compound	space group	functional	result
ordered BaTe0.75S0.25	Pm-3m	DFT-r2SCAN	volume of the conventional unit cell 332.5 Å³; number of atoms in the cell 8; volume per atom 41.57 Å³
NaRbS4Ta2	P-3m1	TPSS	cell volume 155.3 Å³; number of formula units Z 1